DFT results

BiNiNpO6 [No. 163] by r²SCAN+U => effective hole mass parallel to the ab plane 2.8 m_e, m_h* (∥ c) 0.98 m_e
RhSbO4 [Cmmm] by r2SCAN meta-GGA => average volume per atom 11.1 Å^3/atom
ScZrRuPt [F-43m], +2% biaxial strain in the (001) plane by DFT (PBEsol) => min. optical phonon freq. at Γ (imag. as negative) 111.3 1/cm
CaTiPd2 [No. 123] by r2SCAN meta-GGA => V_zz(Ca) -3.98 ×10²¹ V/m², (V_xx − V_yy)/V_zz at the Ca site 0.00, absolute value of eQV_zz/h at the calcium nucleus 3.92 MHz, position of the highest-frequency peak in the calcium NQR spectrum 0.841 MHz, V_zz(Ti) 1.82 ×10²¹ V/m², (V_xx − V_yy)/V_zz at the Ti site 0.00
Zn3Te2Se [No. 9], native selenium interstitial by r²SCAN+rVV10 with HSE06 band edges => zero-phonon line for electron capture in charge state +1 1.97 eV, relaxation energy E_rel (electron capture, initial charge +1) 0.80 eV, photoluminescence peak energy for radiative recombination of a conduction-band electron with the defect in charge state +1 1.17 eV, full width at half maximum of the emission band at 300 K for electron capture at charge +1 0.48 eV
LaYCu3 [No. 63] by r2SCAN meta-GGA => enthalpy of formation -0.20 eV atom⁻¹
Au3SnP7 [P21/m], P vacancy, site 2e at 0.26 0.25 0.71, in the growth that favours it most by r²SCAN with HSE06 band edges (remark: further charges may be stable) => formation energy (E_F = E_g/2) 2.17 eV
Lu2W3O12 [No. 167] by r2SCAN meta-GGA => incompressibility 51 GPa
antiperovskite Mn3InN by r2SCAN meta-GGA => d_NN(Mn–N) 2.05 Å, d_NN(Mn–In) 2.90 Å
ZrCrP [P4/nmm] by r2SCAN meta-GGA => ρλ product along the least favorable axis 32.0 ×10⁻¹⁶ Ω m²
Ag4PtAu [No. 164], 3/3 SL by DFT-LDA => electronic density of states near the Fermi level (within about 0.4 eV) 0.324 states/eV per atom
Bi2MgHfO6 [No. 146] by r2SCAN meta-GGA => energy separation between the two highest valence bands 0.05 eV